First-principles data

r²SCAN run on KAu2Sn2 (I4/mmm) finished: cell volume per atom = 27 Å^3/atom
r²SCAN run on TiCrBe4 (P-3m1) finished: density = 3.64 g/cm^3, signed distance to the hull of all other phases (positive above) = 42 meV per atom, cohesive energy = 4.11 eV atom⁻¹, electronic density of states at the Fermi level N(E_F) = 0.35 per eV per atom
r²SCAN run on RbNa3PbO3 (P21) finished: density = 3.99 g/cm^3, signed distance to the hull of all other phases (positive above) = 51 meV per atom, cohesive energy = 3.26 eV atom⁻¹
PBE run on WMoB4 (P-6m2) finished: cell volume per atom = 9 Å^3/atom
PBEsol run on RuNiAl2 (P4/mmm), at the lattice parameters of RuNiSi2 finished: DOS near E_F (about ±0.2 eV) = 0.336 states/eV per atom, mean carrier speed at the Fermi energy = 5.489 10⁵ m/s
PBEsol run on hcp magnesium finished: product of resistivity and electron mean free path along the c direction = 8.524 10⁻¹⁶ Ω m²
PBEsol run on cubic calcium fluoride, ε_biax = -2% in the (001) plane finished: calculated E_g = 7.3 eV [observed: unstrained CaF2 (Fm-3m): band gap 12.0 eV (298 K)]
EAM (force field) run on D022 titanium trialuminide, uniaxial [001] strain of +1.6% (remark: doubtful: it relaxed to a cell whose proportions differ from the given one's by over 8%) finished: cell volume per atom = 17 Å^3/atom